{"compound": "YB₂(101̄0) [P6/mmm]/Co₂Si(100) [Pnma] stack", "method": "r²SCAN+rVV10", "separation work [J m-2]": 6.05, "minimum distance across the interface d_min [Å]": 1.90, "contact potential Vc [eV]": 0.83}
{"compound": "W₅Si₃(110) [I4/mcm]/Ti(101̄0) [P6₃/mmc] stack", "method": "r²SCAN+rVV10", "separation work [J m-2]": 5.08, "minimum distance across the interface d_min [Å]": 2.51, "contact potential Vc [eV]": 0.84}
{"compound": "YZn(100) [Pm3̄m]/BaCO₃(101) [Pnma] stack", "method": "r²SCAN+rVV10", "remark": "this method failed a lab check: work of separation", "separation work [J m-2]": 0.624}
{"compound": "I4/mmm MoSi2(101) on R-3m Bi2Se3(0001)", "method": "r²SCAN+rVV10", "remark": "this method failed a lab check: work of separation", "separation work [J m-2]": 0.73}
{"compound": "InPO₄(010) [Cmcm]/CaMg₂N₂(101̄1) [P3̄m1] stack", "method": "r²SCAN+rVV10", "separation work [J m-2]": 1.17, "minimum distance across the interface d_min [Å]": 1.96, "interfacial dipole [eV]": 3.63}
{"compound": "Au(100) [Fm3̄m]/TeO₂(101) [P4₁2₁2] stack", "method": "r²SCAN+rVV10", "remark": "this method failed a lab check: work of separation", "separation work [J m-2]": 0.599}
{"compound": "P-3m1 Sc2C(0001) on P-421m BaS3(001), fit 2", "method": "r²SCAN+rVV10", "remark": "this method failed a lab check: work of separation", "separation work [J m-2]": 4.05}
{"compound": "Pd(100) [Fm3̄m]/FeB(210) [Pnma] stack", "method": "r²SCAN+rVV10", "separation work [J m-2]": 4.30, "minimum distance across the interface d_min [Å]": 2.00, "contact potential Vc [eV]": 0.02}
{"compound": "TiSi₂(021) [Cmcm]/TaB₂(101̄1) [P6/mmm] stack", "method": "r²SCAN+rVV10", "separation work [J m-2]": 2.35, "minimum distance across the interface d_min [Å]": 1.98, "contact potential Vc [eV]": 0.34}
{"compound": "Pmn21 Ag3PS4(100) on Ibam Ba2ZnAs2(010)", "method": "r²SCAN+rVV10", "separation work [J m-2]": 0.962, "minimum distance across the interface d_min [Å]": 2.46, "interfacial dipole [eV]": 1.28}
{"compound": "CdSe(110) [F4̄3m]/SiC(110) [F4̄3m] stack", "method": "r²SCAN+rVV10", "separation work [J m-2]": 1.35, "minimum distance across the interface d_min [Å]": 2.23, "interfacial dipole [eV]": -0.497}
{"compound": "AuSn₄(001) [Ccce]/BN(0001) [P6₃/mmc] stack", "method": "r²SCAN+rVV10", "remark": "this method failed a lab check: work of separation", "separation work [J m-2]": 0.263}
{"compound": "Fm-3m SrSe(100) on P-4m2 HgCdTe2(001) [zincblende (100)]", "method": "r²SCAN+rVV10", "separation work [J m-2]": 0.49, "minimum distance across the interface d_min [Å]": 2.94, "interfacial dipole [eV]": -0.83}
{"compound": "Fddd TiSi2(111) on Pnma SnS(100)", "method": "r²SCAN+rVV10", "remark": "this method failed a lab check: work of separation", "separation work [J m-2]": 0.48}
{"compound": "Ag(111)/Y₂Si₂O₇(110)", "method": "r²SCAN+rVV10", "remark": "this method failed a lab check: a work of adhesion's change between two substrates", "ideal work of separation (W_sep) [J m-2]": 0.70, "work of adhesion (capped at twice the metal surface energy) [J m-2]": 0.70, "equilibrium contact angle [°]": 116}
{"compound": "Sr₃P₂O₈(0001) [R3̄m]/Al₂O₃(0001) [R3̄c] stack", "method": "r²SCAN+rVV10", "separation work [J m-2]": 1.88, "minimum distance across the interface d_min [Å]": 1.83, "interfacial dipole [eV]": -1.82}